Task: estimate the r2SCAN result for intermetallic Mg3Ni2Rh [P-3m1, no. 164].
Answer: B_0 109 GPa

Task: estimate the r2SCAN result for calcium niobium oxide (CaNb2O6) [Pbam, no. 55].
Answer: B_0 124 GPa

Task: estimate the r2SCAN result for Y4Sc3S8 [C2/m].
Answer: B_0 86 GPa

Task: estimate the r²SCAN+rVV10 result for ZnMgTeSe [R3m, no. 160].
Answer: B_0 51 GPa

Q: What does r2SCAN give for intermetallic ZrAgInGa [Pmmm, no. 47]?
A: The B_0 is 104 GPa.

Task: estimate the r2SCAN result for lanthanum rhodium iridium silicide (La2Rh3IrSi4) [P-4m2, no. 115].
Answer: B_0 156 GPa

Task: estimate the r2SCAN result for V10Si6C [P-31m].
Answer: B_0 214 GPa

Task: estimate the r2SCAN result for intermetallic V5Mn4Pd [P4/mmm, no. 123].
Answer: B_0 100 GPa

Q: What does r2SCAN give for strontium palladium phosphide (SrPd2P4) [Fddd, no. 70]?
A: The B_0 is 102 GPa.

Q: What does PBEsol give for Co3NiMn4 [Im-3m]?
A: The B_0 is 201 GPa.

Task: estimate the r2SCAN result for thallium tungsten chloride (Tl2WCl6) [I4/mmm, no. 139].
Answer: B_0 19 GPa

Q: What does r2SCAN give for copper silicide (Cu2Si) [Cmmm, no. 65]?
A: The B_0 is 155 GPa.

Task: estimate the r2SCAN result for BaAl2SiS6 [P1].
Answer: B_0 37 GPa

Task: estimate the r²SCAN+U+rVV10 result for V6O5F19 [Cm].
Answer: B_0 30 GPa

Task: estimate the PBEsol result for Rb2HgBi [Cmcm].
Answer: B_0 11 GPa

Task: estimate the r2SCAN result for RbAlSiO4 [Pna21].
Answer: B_0 49 GPa